First-principles data

- Ba₁₂CaAg₆ (Im-3): DFT (r2SCAN) field gradient's asymmetry (Ag) 0.01
- YRuIr₂B (P4/mmm): DFT (r2SCAN) field gradient's asymmetry (B) 0.00
- LiMn₂ZrSe₆ (P-3m1): r2SCAN+rVV10 field gradient's asymmetry (Zr) 0.00, quadrupole coupling size (Zr) 13.0 MHz, highest NQR line (Zr) 3.90 MHz
- NaGd₂OsO₆ (P2₁/c): DFT (r2SCAN) field gradient's asymmetry (Na) 1, quadrupole coupling size (Na) 1.31 MHz, highest NQR line (Na) 0.753 MHz, field gradient Vzz (Gd) -18.6 ×10²¹ V/m², field gradient's asymmetry (Gd) 0.75
- CaLaMg (P4/nmm): DFT (r2SCAN) field gradient's asymmetry (Ca) 0.00, field gradient Vzz (La) 2.53 ×10²¹ V/m², field gradient's asymmetry (La) 0.00